DFT results

Task: estimate the DFT (r2SCAN) result for SrPt (Pnma).
Answer: interband onset 0.34 eV, sunlight absorbed by an opaque piece 52 %, daylight through a 10 nm film 37 %, width of hyperbolic range 0.00 eV and mean interband ε2 from 800 to 2500 nm 28

Task: estimate the DFT (r2SCAN) result for Sr2Cu2AsP (P-6m2).
Answer: interband onset 1.48 eV, sunlight absorbed by an opaque piece 62 %, daylight through a 10 nm film 24 %, width of hyperbolic range 0.00 eV and mean interband ε2 from 800 to 2500 nm 0.32

Q: What does DFT (r2SCAN) give for PtGeSb (P21/c)?
A: The interband onset is 0.31 eV, the sunlight absorbed by an opaque piece is 47 %, the daylight through a 10 nm film is 15 %, the width of hyperbolic range is 0.00 eV and the mean interband ε2 from 800 to 2500 nm is 18.